{"compound": "K2AlO2F", "space_group": "P-3m1", "method": "HSE06", "lowest ω_opt(Γ) (< 0 if imaginary) [cm^-1]": 113.8}
{"compound": "V2WRu", "space_group": "Fm-3m", "system": "at 3 GPa", "method": "PBEsol", "lowest ω_opt(Γ) (< 0 if imaginary) [cm^-1]": 209.2}
{"compound": "Na2InYIBr5", "space_group": "#1", "method": "r2SCAN", "lowest ω_opt(Γ) (< 0 if imaginary) [cm^-1]": 35.30, "orientationally averaged electronic relative permittivity εr,∞": 3.499, "static refractive index n(0) averaged over directions": 1.871}
{"compound": "SrCaAsBr", "space_group": "#160", "method": "PET-MAD-S 1.6+D3(BJ) (machine-learned potential)", "lowest ω_opt(Γ) (< 0 if imaginary) [cm^-1]": 72.41, "average lattice thermal conductivity at 300 K [W/(m·K)]": 1.579, "κph(300 K) perpendicular to the c axis [W/(m·K)]": 1.752, "κL,c(300 K) [W/(m·K)]": 1.235, "lattice thermal conductivity (κxx + κyy + κzz)/3 at 300 K with one isotope per element [W/(m·K)]": 1.592}
{"compound": "Bi2OTe2", "space_group": "#36", "method": "PBEsol", "lowest ω_opt(Γ) (< 0 if imaginary) [cm^-1]": 27.39}
{"compound": "NiBiIn4", "space_group": "#123", "method": "LDA", "lowest ω_opt(Γ) (< 0 if imaginary) [cm^-1]": 45.49}
{"compound": "AuGa", "space_group": "#187", "method": "PBEsol", "lowest ω_opt(Γ) (< 0 if imaginary) [cm^-1]": 115.9}
{"compound": "CaZrO3", "space_group": "R-3", "expt.": "CaZrO3 (Pnma): thermal conductivity = 4.6 W/(m K) (commercial dielectric ceramic grade)", "method": "PET-OMat-S (machine-learned potential)", "lowest ω_opt(Γ) (< 0 if imaginary) [cm^-1]": 147.6, "average lattice thermal conductivity at 300 K [W/(m·K)]": 8.050, "κph(300 K) perpendicular to the c axis [W/(m·K)]": 8.747, "κL,c(300 K) [W/(m·K)]": 6.656, "lattice thermal conductivity (κxx + κyy + κzz)/3 at 300 K with one isotope per element [W/(m·K)]": 8.127}
{"compound": "ZrWGeSi3", "space_group": "#99", "method": "PET-OMAD-S (machine-learned potential)", "lowest ω_opt(Γ) (< 0 if imaginary) [cm^-1]": 135.6}
{"compound": "RbK3Na2P2", "space_group": "P3m1", "method": "LC-ωPBE", "lowest ω_opt(Γ) (< 0 if imaginary) [cm^-1]": 62.71}
{"compound": "NiCuTe", "space_group": "F-43m", "method": "LDA", "lowest ω_opt(Γ) (< 0 if imaginary) [cm^-1]": 130.4}
{"compound": "Cu3Au-type Mn3Ge", "system": "+2% (001) biaxial strain, out-of-plane dimension fixed", "method": "PBEsol", "lowest ω_opt(Γ) (< 0 if imaginary) [cm^-1]": 172.6}
{"compound": "Nb2IrPt5", "space_group": "#139", "system": "uniaxial strain ∥ [100]: -3%", "method": "HSE06", "lowest ω_opt(Γ) (< 0 if imaginary) [cm^-1]": 57.09}
{"compound": "Nb2Sn", "space_group": "#65", "method": "SevenNet-0 (machine-learned potential)", "lowest ω_opt(Γ) (< 0 if imaginary) [cm^-1]": 64.48}
{"compound": "CrHfWN3", "space_group": "#156", "method": "HSE06", "lowest ω_opt(Γ) (< 0 if imaginary) [cm^-1]": 111.8}
{"compound": "MgBe5S2Te4", "space_group": "#156", "system": "uniaxial strain ∥ [0001]: -3%", "method": "r2SCAN", "lowest ω_opt(Γ) (< 0 if imaginary) [cm^-1]": 29.19}
{"compound": "In3NSb2", "space_group": "I-4m2", "method": "r2SCAN", "lowest ω_opt(Γ) (< 0 if imaginary) [cm^-1]": 28.56}
{"compound": "Ge3S2Se4", "space_group": "P-3m1", "method": "r2SCAN+D3(BJ)", "lowest ω_opt(Γ) (< 0 if imaginary) [cm^-1]": 20.18}
{"compound": "HfZrMoAu", "space_group": "#216", "method": "BEEF-vdW", "lowest ω_opt(Γ) (< 0 if imaginary) [cm^-1]": 116.3}
{"compound": "ordered GeAs0.25P0.75", "space_group": "#107", "system": "at 9 GPa", "method": "HSE06", "lowest ω_opt(Γ) (< 0 if imaginary) [cm^-1]": 78.50}
{"compound": "CdAs2", "space_group": "#98", "method": "r2SCAN", "lowest ω_opt(Γ) (< 0 if imaginary) [cm^-1]": 51.36}
{"compound": "CaTiPt2Ge", "space_group": "#119", "method": "PBEsol", "lowest ω_opt(Γ) (< 0 if imaginary) [cm^-1]": 90.30, "basal-plane resistivity due to electron-phonon scattering at 300 K [μΩ·cm]": 42.40, "phonon contribution to the c-axis resistivity at 300 K [μΩ·cm]": 49.32, "e-ph coupling constant": 0.431, "mean free path of electrons at 300 K [nm]": 3.650}
{"compound": "Mn3N", "space_group": "P6322", "method": "r2SCAN", "remark": "not the ground state", "lowest ω_opt(Γ) (< 0 if imaginary) [cm^-1]": 148.2}
{"compound": "NaTaF6", "space_group": "P42/mcm", "method": "PBEsol", "lowest ω_opt(Γ) (< 0 if imaginary) [cm^-1]": 30.70, "orientationally averaged electronic relative permittivity εr,∞": 2.155, "static refractive index n(0) averaged over directions": 1.468, "optical birefringence (extraordinary minus ordinary)": 0.007}
{"compound": "CoPtCu", "space_group": "#44", "method": "PBEsol", "lowest ω_opt(Γ) (< 0 if imaginary) [cm^-1]": 145.2}
{"compound": "Ti3MoC2N2", "space_group": "#65", "method": "MACE-MPA-0 (machine-learned potential)", "lowest ω_opt(Γ) (< 0 if imaginary) [cm^-1]": 113.8}
{"compound": "FeCuB2", "space_group": "#44", "method": "r2SCAN", "lowest ω_opt(Γ) (< 0 if imaginary) [cm^-1]": 140.0}
{"compound": "Au2InAlS2Se2", "space_group": "#5", "method": "r2SCAN", "lowest ω_opt(Γ) (< 0 if imaginary) [cm^-1]": 23.88, "orientationally averaged electronic relative permittivity εr,∞": 6.842, "static refractive index n(0) averaged over directions": 2.616}
{"compound": "RbYS2", "space_group": "#194", "system": "biaxially strained by +0.75% in the (10-10) plane", "method": "PBEsol", "lowest ω_opt(Γ) (< 0 if imaginary) [cm^-1]": 45.81}
{"compound": "CsLuSeTe", "space_group": "#160", "method": "PBEsol", "lowest ω_opt(Γ) (< 0 if imaginary) [cm^-1]": 50.29, "average lattice thermal conductivity at 300 K [W/(m·K)]": 1.752, "κph(300 K) perpendicular to the c axis [W/(m·K)]": 2.074, "κL,c(300 K) [W/(m·K)]": 1.107, "lattice thermal conductivity (κxx + κyy + κzz)/3 at 300 K with one isotope per element [W/(m·K)]": 1.762}
{"compound": "AgCuSb", "space_group": "#216", "method": "BEEF-vdW", "lowest ω_opt(Γ) (< 0 if imaginary) [cm^-1]": 99.97}
{"compound": "Ba3Hf2O7", "space_group": "#139", "method": "revPBE0", "lowest ω_opt(Γ) (< 0 if imaginary) [cm^-1]": 63.19}